First-principles data

- barium strontium cobalt fluoride (BaSrCoF6) (No. 163): r2SCAN+U shifted to the HSE06 gap real part of the refractive index at 589 nm with the electric field perpendicular to c 1.47, refractive index n in the crystallographic c direction at λ = 589 nm 1.45
- Au2Co2TeO6 (C2/m), +4.5% biaxial strain in the (010) plane: optB86b-vdW+SOC magnetic moment per atom 0.5 μ_B/atom
- Mn4SiSb2 (No. 140): DFT (r2SCAN) electron occupation of the 3d subshell per manganese atom 5.7, mean energy of the filled manganese 3d states measured from the Fermi level -2.99 eV, electron occupation of the 3p subshell per silicon atom 3.3, mean energy of the filled silicon 3p states measured from the Fermi level -4.53 eV, electron occupation of the 5s subshell per antimony atom 1.7, mean energy of the filled antimony 5s states measured from the Fermi level -9.90 eV
- barium mercury selenide (BaHgSe2) (No. 26): r2SCAN and r2SCAN+rVV10 wavenumber of the highest-lying longitudinal polar phonon 245 cm-1
- rubidium sodium calcium iodide (RbNaCa2I6) (No. 146): r2SCAN+rVV10 mean Bader charge on rubidium atoms 0.83 e, mean Bader charge on sodium atoms 0.88 e, mean Bader charge on calcium atoms 1.53 e, mean Bader charge on iodine atoms -0.80 e
- BaSr7 intermetallic (No. 225): DFT (r2SCAN) computed electronic band gap 0.0 eV
- manganese palladium oxide (Mn2Pd3O8) (No. 12): r2SCAN+U root-mean-square displacement of oxygen atoms along a at 298 K 0.087 Å, square root of the b-axis mean-square displacement of O at 298 K 0.078 Å, root-mean-square displacement of oxygen along the c axis at 298 K 0.086 Å
- Zr4AlAs (P4/mcc): DFT (r2SCAN) electron occupation of the 4d subshell per zirconium atom 3.1, mean energy of the filled zirconium 4d states measured from the Fermi level -1.37 eV, electron occupation of the 3p subshell per aluminum atom 2.4, mean energy of the filled aluminum 3p states measured from the Fermi level -2.02 eV, electron occupation of the 4s subshell per arsenic atom 1.5, mean energy of the filled arsenic 4s states measured from the Fermi level -11.92 eV
- copper gold silicide (Cu3Au2Si) (No. 8): DFT (r2SCAN) second-order elastic constant C44 63.5 GPa, second-order elastic constant C55 23.9 GPa, second-order elastic constant C66 38.6 GPa, second-order elastic constant C15 23.6 GPa, second-order elastic constant C25 3.0 GPa, second-order elastic constant C35 2.9 GPa
- HfZrMoAu intermetallic (No. 99): DFT (r2SCAN) ħω_p 4.74 eV, Fermi velocity v_F (rms) 4.68 ×10⁵ m/s, ρλ 10.9 ×10⁻¹⁶ Ω m², plasma frequency along the direction where it is lowest 4.71 eV, highest plasma frequency ω_p in any direction 4.81 eV, ρ × λ (best axis) 10.8 ×10⁻¹⁶ Ω m²
- lanthanum nickel platinum germanide (La2Ni4PtGe3) (No. 115): DFT (r2SCAN) mean Bader charge on lanthanum atoms 1.58 e, mean Bader charge on nickel atoms -0.30 e, mean Bader charge on platinum atoms -0.94 e, mean Bader charge on germanium atoms -0.34 e
- Na2Ga2OSe3 (C2), -0.5% uniaxial strain along [010]: HISS+SOC computed direct gap E_g,dir 3.446 eV
- potassium cerium neptunium sulfide (K2Ce2NpS6) (No. 12): r2SCAN+rVV10 modulus of rigidity (G) 20.7 GPa, elastic modulus 51.5 GPa, Poisson ratio 0.25, density 4.01 g/cm^3, modulus of hydrostatic compression 31.7 GPa, elastic anisotropy (universal index) 0.94
- magnesium osmium hydride (Mg2OsH6) (No. 225), valence-band holes: HSE06 with spin–orbit coupling (remark: The holes are so heavy that they may hop rather than move in bands, which the calculation assumes) Seebeck coefficient at 300 K and a carrier concentration of 1e+18 cm⁻³ 796 uV/K, Seebeck coefficient at 300 K and a carrier concentration of 1e+19 cm⁻³ 598 uV/K, Seebeck coefficient at 300 K and a carrier concentration of 1e+20 cm⁻³ 401 uV/K, Seebeck coefficient at 300 K and a carrier concentration of 1e+21 cm⁻³ 209 uV/K
- V2Ba3Li2O7Cl4 (No. 12): DFT (r2SCAN) r2SCAN gap without SOC 3.48 eV
- K5CuAs2 (R-3m): DFT (r2SCAN) computed electronic band gap 1.1 eV
- monoclinic BiO2(111)/cubic Si(111): r2SCAN+rVV10 ideal work of separation 4.97 J m⁻², shortest film–substrate distance 1.64 Å
- a-La0.51Al0.37Si0.12O1.56: DFT (r2SCAN) (remark: a learned potential made the glass) computed band gap including tail states 4.163 eV
- Zn2YLaAs2O2 (No. 99), Zr-for-La substitution (ZrLa), growth conditions most conducive to defect formation: r2SCAN with HSE06 band edges formation energy with the Fermi level at midgap 0.68 eV
- LaAl8 intermetallic (No. 139): DFT (r2SCAN) lightness (L*) 90, CIELAB a* 1, CIELAB b* -1, CIELAB chroma 1
- scandium indium oxide (ScIn3O3) (No. 146): DFT (r2SCAN) volume 17 Å³ per atom
- cesium yttrium chromium oxide (CsYCr2O8) (No. 164): DFT (r2SCAN) EFG tensor eigenvalue V_zz for Cs -3.18 ×10²¹ V/m², quadrupole asymmetry parameter for cesium 0.00, Cs quadrupolar coupling constant C_Q (absolute value) 0.264 MHz, max. NQR freq. (Cs) 0.057 MHz, EFG tensor eigenvalue V_zz for Y -3.69 ×10²¹ V/m², quadrupole asymmetry parameter for yttrium 0.00
- lanthanum nickel indium boride (La4Ni2InB6) (No. 166): DFT (r2SCAN) volume 16 Å³ per atom
- La7Zn3 intermetallic (No. 12): DFT (r2SCAN) second-order elastic constant C11 67.6 GPa, second-order elastic constant C12 24.1 GPa, second-order elastic constant C13 23.9 GPa, second-order elastic constant C22 54.4 GPa, second-order elastic constant C23 25.1 GPa, second-order elastic constant C33 51.5 GPa